First-principles data

formula, symmetry, system, theory, remark, result
Mg2ZnS3, No. 9, "Li on the Mg site, Wyckoff site 4a, x = 0, y = 0.08, z = 0", r2SCAN with HSE06 band edges, -, (−1/0) charge transition level above the VBM 1.02 eV; (−1/0) charge transition level below the CBM 3.07 eV
AgCd2GaSe4, No. 121, In on the Cd site, HSE06 hybrid DFT, -, (0/+1) charge transition level above the VBM 1.43 eV; (0/+1) charge transition level below the CBM 0.01 eV
bulk Janus 3R-molybdenum sulfide selenide, -, S vacancy, r2SCAN+rVV10 with HSE06 band edges, -, (−1/0) charge transition level above the VBM 0.87 eV; (−1/0) charge transition level below the CBM 0.49 eV; (−2/−1) charge transition level above the VBM 1.31 eV; (−2/−1) charge transition level below the CBM 0.06 eV
Sm2O2(CN2), No. 164, O-on-N antisite, HSE06 hybrid DFT, 4f levels left out, (−1/+1) charge transition level above the VBM 3.16 eV; (−1/+1) charge transition level below the CBM 1.88 eV
InAl2Sb3, No. 9, native Al interstitial, r2SCAN+rVV10 with HSE06 band edges, further charges may be stable, (+1/+2) charge transition level above the VBM 0.43 eV; (+1/+2) charge transition level below the CBM 1.19 eV; (0/+1) charge transition level above the VBM 1.61 eV; (0/+1) charge transition level below the CBM 0.01 eV
HfSiO4, I41/amd, P on Si's site next to a vacancy of Hf, r2SCAN meta-GGA, P_Si–v_Hf(-5) may not be converged; P_Si–v_Hf can rearrange into a lower defect, (−5/−3) charge transition level above the VBM 5.65 eV
rhombohedral Ba2BiSbO6, -, La on the Ba site, r2SCAN with HSE06 band edges, -, (−1/+1) charge transition level above the VBM 2.66 eV
Ba3(VO)2(PO4)4, P-1, "F on O's site, site 2i at 0.27 0.69 0.98", HSE06 hybrid DFT, further charges may be stable, (0/+1) charge transition level above the VBM 2.09 eV; (0/+1) charge transition level below the CBM 1.13 eV
lead titanate, No. 15, "Ni on the Ti site, Wyckoff position 4e at (0, 0.7, 0.25)", r2SCAN with HSE06 band edges, further charges may be stable, (0/+2) charge transition level above the VBM 0.59 eV; (0/+2) charge transition level below the CBM 3.26 eV
YMgAlSe4, No. 74, H in an interstitial position, HSE06 hybrid DFT, further charges may be stable, (−1/+1) charge transition level above the VBM 1.31 eV; (−1/+1) charge transition level below the CBM 0.09 eV
alpha-quartz SiO2, P3221, Pt on Si's site, r2SCAN with HSE06 band edges, -, (+1/+2) charge transition level above the VBM 0.12 eV; (+1/+2) charge transition level below the CBM 7.66 eV; (0/+1) charge transition level above the VBM 1.69 eV; (0/+1) charge transition level below the CBM 6.08 eV; (−1/0) charge transition level above the VBM 3.70 eV; (−1/0) charge transition level below the CBM 4.08 eV
TiGeO4, No. 14, Al on the Ge site, r2SCAN with HSE06 band edges, -, (−1/0) charge transition level above the VBM 0.29 eV; (−1/0) charge transition level below the CBM 2.93 eV
CuPt-ordered GaAs0.5P0.5, -, O on the P site, HSE06 hybrid DFT, further charges may be stable, (−1/+1) charge transition level above the VBM 1.02 eV; (−1/+1) charge transition level below the CBM 0.83 eV
HgBeS2, Pna21, "N on S's site, site 4a at 0.11 0.16 0.6", r2SCAN with HSE06 band edges, -, (−1/+1) charge transition level above the VBM 0.59 eV; (−1/+1) charge transition level below the CBM 1.99 eV
glassy La0.1818Si0.1818O0.6364, -, "F in an interstitial position, avg. over sites", r2SCAN meta-GGA, the same calculation in HSE06 failed its lab check; a learned potential made the glass, (−1/0) charge transition level above the VBM 0.37 eV
Ca5ZnO6, C2/m, Zn vacancy, HSE06 hybrid DFT, further charges may be stable, (+2/+3) charge transition level above the VBM 0.01 eV; (+2/+3) charge transition level below the CBM 5.14 eV; (−1/+2) charge transition level above the VBM 0.70 eV; (−1/+2) charge transition level below the CBM 4.45 eV; (−2/−1) charge transition level above the VBM 0.71 eV; (−2/−1) charge transition level below the CBM 4.44 eV
2H-WSe2, P63/mmc, F on Se's site, DD-RSH-CAM, -, (0/+1) charge transition level above the VBM 0.71 eV; (0/+1) charge transition level below the CBM 0.81 eV; (−1/0) charge transition level above the VBM 1.44 eV; (−1/0) charge transition level below the CBM 0.08 eV
RbSbS2, P-1, "Sb vacancy, site 2i at 0.31 0.42 0.85", r2SCAN+rVV10 with HSE06 band edges, further charges may be stable, (+1/+3) charge transition level above the VBM 0.12 eV; (+1/+3) charge transition level below the CBM 2.58 eV; (−1/+1) charge transition level above the VBM 1.14 eV; (−1/+1) charge transition level below the CBM 1.56 eV; (−3/−1) charge transition level above the VBM 1.66 eV; (−3/−1) charge transition level below the CBM 1.04 eV
ordered MgTe0.25Se0.75, No. 160, "Br on the Se site, Wyckoff site 3a, x = 0, y = 0, z = 0.55", r2SCAN+rVV10 with HSE06 band edges, -, (0/+1) charge transition level above the VBM 2.39 eV; (0/+1) charge transition level below the CBM 0.06 eV
AgAuTeSe3, No. 11, "I on the Se site, Wyckoff 4f, x = 0.06, y = 0.01, z = 0.29", r2SCAN+rVV10 with HSE06 band edges, further charges may be stable, (0/+1) charge transition level above the VBM 0.20 eV; (0/+1) charge transition level below the CBM 0.02 eV
Bi2GeO5, No. 36, Ge-on-Bi antisite, HSE06 hybrid DFT, -, (+1/+3) charge transition level above the VBM 0.85 eV; (+1/+3) charge transition level below the CBM 2.94 eV; (−1/+1) charge transition level above the VBM 2.44 eV; (−1/+1) charge transition level below the CBM 1.35 eV
La4SiO8, No. 62, "F on the O site, crystallographic site 8d, x/a = 0.0, y/b = 0.51, z/c = 0.26", HSE06 hybrid DFT, -, (0/+1) charge transition level above the VBM 5.05 eV; (0/+1) charge transition level below the CBM 0.65 eV; (−1/0) charge transition level above the VBM 5.39 eV; (−1/0) charge transition level below the CBM 0.31 eV
KTaP2O6(P2O7), No. 19, Tm on the K site, HSE06 hybrid DFT, further charges may be stable; 4f levels left out, (+1/+2) charge transition level above the VBM 4.52 eV; (+1/+2) charge transition level below the CBM 0.91 eV
bixbyite In2O3, Ia-3, Mo on In's site next to a vacancy of In, r2SCAN meta-GGA, the host may rearrange around Mo_In–v_In(+3), (0/+3) charge transition level above the VBM 0.42 eV
α-tin monosulfide, No. 62, Li on the Sn site, DD-RSH-CAM, -, (−1/0) charge transition level above the VBM 0.00 eV; (−1/0) charge transition level below the CBM 1.08 eV
Y3GaS6, No. 36, S-on-Ga antisite, HSE06 hybrid DFT, further charges may be stable, (−3/−1) charge transition level above the VBM 2.01 eV; (−3/−1) charge transition level below the CBM 1.08 eV
ordered Ge0.3125Si0.6875, No. 1, "Al on the Ge site, Wyckoff site 1a, x = 0.49, y = 0.43, z = 0.69", DD-RSH-CAM, -, (−1/0) charge transition level above the VBM 0.03 eV; (−1/0) charge transition level below the CBM 0.97 eV
Bi3InO6, No. 148, "O vacancy, 18f lattice site located at 0.06, 0.2, 0.39", r2SCAN with HSE06 band edges, further charges may be stable, (0/+2) charge transition level above the VBM 1.98 eV; (0/+2) charge transition level below the CBM 1.40 eV
barium tungstate-II, -, "K on the Ba site, Wyckoff position 4e at (0.5, 0.56, 0.85)", HSE06 hybrid DFT, further charges may be stable, (−1/+1) charge transition level above the VBM 1.15 eV; (−1/+1) charge transition level below the CBM 3.99 eV
glassy In0.1429Ga0.1429Zn0.1429O0.5714, -, "H on the O site, avg. over sites", HSE06 hybrid DFT, this method failed its lab check; a learned potential made the glass; only 1 of 6 sites gave a value, (−1/+1) charge transition level above the VBM 3.53 eV; (−1/+1) charge transition level below the CBM -0.76 eV
NaBa3TaO6, No. 167, Ta vacancy, DD-RSH-CAM, further charges may be stable, (+1/+2) charge transition level above the VBM 2.14 eV; (+1/+2) charge transition level below the CBM 4.20 eV; (0/+1) charge transition level above the VBM 2.23 eV; (0/+1) charge transition level below the CBM 4.10 eV; (−1/0) charge transition level above the VBM 2.82 eV; (−1/0) charge transition level below the CBM 3.52 eV
4H-SiC, P63mc, Al on Si's site next to a vacancy of Si, HSE06 hybrid DFT, Al_Si–v_Si(+1) can rearrange into a lower defect; Al_Si–v_Si(0) can rearrange into a lower defect; Al_Si–v_Si can rearrange into a lower defect; at or just beyond a band edge in HSE06, (0/+1) charge transition level above the VBM -0.03 eV; (0/+1) charge transition level below the CBM 3.17 eV